First-principles data

trigonal Cu₂RuO₄ [P3̄m1]; r2SCAN meta-GGA; unit cell volume: 72.94 Å³; number of formula units Z: 1
CaBe2Ge2-type TbIr₂Si₂; r2SCAN meta-GGA; unit cell volume: 166.0 Å³; number of formula units Z: 2
trigonal BaIrRhO₆ [P312]; GGA-PBEsol; volume of the conventional unit cell (9 atoms): 131.7 Å³; volume per atom: 14.64 Å³
rhombohedral Fe₄N₃ [R3̄m]; r2SCAN meta-GGA; cell volume V (hexagonal axes): 226.2 Å³; number of formula units Z: 3
MgZn2F6 [P42/mnm]; r2SCAN meta-GGA; unit cell volume: 203.4 Å³; number of atoms in the cell: 18
α-TiCl₃ [R3̄]; PBE+D3(BJ); volume of the unit cell (hexagonal axes, 24 atoms): 536.1 Å³; volume per atom: 22.34 Å³
monoclinic Tl₃U₂VSe₆ [C2/m]; r²SCAN+rVV10; conventional cell volume (Z = 2): 667.2 Å³
orthorhombic Ba₂FeAs₂ [Ibam]; r²SCAN+rVV10; cell volume V (Z = 4): 593.0 Å³
tetragonal Tl₂NbSCl₅ [I4mm]; r²SCAN+rVV10; volume of the conventional unit cell: 470.0 Å³; number of atoms in the cell: 18
tetragonal ThMgSn [I4/mmm]; r2SCAN meta-GGA; unit cell volume: 326.3 Å³; number of atoms in the cell: 12; volume per atom: 27.19 Å³
monoclinic CsRbH₂BrCl₃ [C2]; GGA-PBEsol; unit cell volume: 460.1 Å³; number of atoms in the cell: 16
hexagonal CaAl₅ [P6/mmm]; r2SCAN meta-GGA; cell volume V (Z = 1): 118.1 Å³
monoclinic YZrO₃ [C2]; r2SCAN meta-GGA; volume of the conventional unit cell (80 atoms): 1106 Å³
hexagonal GaSc₃N₄ [P6̄m2]; GGA-PBE; conventional cell volume: 104.6 Å³; number of formula units Z: 1; volume per atom: 13.07 Å³
Ba2SrWO6 [C2/m]; r2SCAN meta-GGA; cell volume V: 316.8 Å³; number of formula units Z: 2
orthorhombic CsVO₃ [Pbcm]; HSEsol; unit cell volume (Z = 4): 377.6 Å³